Q: What does DFT (r2SCAN) give for trigonal Ti9C2O4 (space group P-3c1, trigonal)?
A: The interband ε2 (0.5 eV) is 54, the interband ε2 (0.75 eV) is 36, the interband ε2 (1 eV) is 33, the interband ε2 (1.25 eV) is 31, the interband ε2 (1.5 eV) is 25 and the interband ε2 (2 eV) is 18.

Task: estimate the DFT (r2SCAN) result for tetragonal Mg2Ag9Ga (space group P4/mmm, tetragonal).
Answer: interband ε2 (3 eV) 6.9 and interband ε2 (5 eV) 3.4

Q: What does DFT (r2SCAN) give for cubic Y4Ru3 (space group I-43m, cubic)?
A: The interband ε2 (3 eV) is 18 and the interband ε2 (5 eV) is 7.6.

Q: What does r2SCAN+rVV10 give for orthorhombic copper(II) selenide (CuSe) (space group Cmcm, orthorhombic)?
A: The interband ε2 (0.5 eV) is 52, the interband ε2 (0.75 eV) is 33, the interband ε2 (1 eV) is 22, the interband ε2 (1.25 eV) is 17, the interband ε2 (1.5 eV) is 11 and the interband ε2 (2 eV) is 6.0.

Q: What does DFT (r2SCAN) give for WMnIr2 (space group I4/mmm)?
A: The interband ε2 (3 eV) is 29 and the interband ε2 (5 eV) is 13.

Task: estimate the DFT (r2SCAN) result for hexagonal CoIr (space group P-6m2, hexagonal).
Answer: interband ε2 (3 eV) 17 and interband ε2 (5 eV) 7.3

Task: estimate the DFT (r2SCAN) result for tetragonal BaSrAg (space group I4mm, tetragonal).
Answer: interband ε2 (3 eV) 4.2 and interband ε2 (5 eV) 3.1

Q: What does DFT (r2SCAN) give for tetragonal MnIrPdAl (space group I-4m2, tetragonal)?
A: The interband ε2 (3 eV) is 14 and the interband ε2 (5 eV) is 7.5.